## trigonal InAgAu2Sb (P3m1), neutral antisite antimony on the indium sublattice (Sb_In), 30 atoms per supercell
r2SCAN results
density of states within about 0.4 eV of the Fermi level: 0.371 states/eV per atom

## K5AmMo4O16 (P2/m)
r2SCAN results
mean Bader basin volume (K): 19.4 Å³
mean Bader basin volume (Am): 18.6 Å³
mean Bader basin volume (Mo): 10.8 Å³
mean Bader basin volume (O): 17.3 Å³

## monoclinic CuYSrS3 (P21/m)
r2SCAN results
static permittivity: 12.9

## triclinic (C8H12N2)(C2H2O4) (P-1)
r2SCAN+rVV10 results
energy above hull: 154 meV/atom
cohesive energy: 4.73 eV/atom
density: 1.50 g/cm³